First-principles data

SrRuRhSb2 (space group I-4m2, #119)
functional: DFT-r2SCAN
color coordinate L*: 75
CIELAB a*: -1
colour coordinate b*: 13
CIELAB chroma C*: 13

MnZn3 (space group P63/mmc)
functional: DFT-r2SCAN
color coordinate L*: 76
CIELAB a*: 4
colour coordinate b*: -4
CIELAB chroma C*: 6

LaPdGa3Ge (space group I4mm, #107)
functional: DFT-r2SCAN
color coordinate L*: 80
CIELAB a*: -2
colour coordinate b*: -1
CIELAB chroma C*: 2

BaSc2Pt9 (space group R-3m, #166)
functional: DFT-r2SCAN
color coordinate L*: 83
CIELAB a*: 2
colour coordinate b*: 2
CIELAB chroma C*: 3

Sc4NSe2S (space group P2/m, #10)
functional: DFT-r2SCAN
color coordinate L*: 61
CIELAB a*: 4
colour coordinate b*: 8
CIELAB chroma C*: 8

CoNbTe2 (space group P21/c)
functional: r²SCAN+rVV10
color coordinate L*: 72
CIELAB a*: -2
colour coordinate b*: 0.00
CIELAB chroma C*: 2

Ca3Ga3Si (space group C2/m)
functional: DFT-r2SCAN
color coordinate L*: 75
CIELAB a*: 2
colour coordinate b*: -1
CIELAB chroma C*: 2

CaCu9Cd2 (space group P4/mbm)
functional: DFT-r2SCAN
color coordinate L*: 85
CIELAB a*: 6
CIELAB chroma C*: 7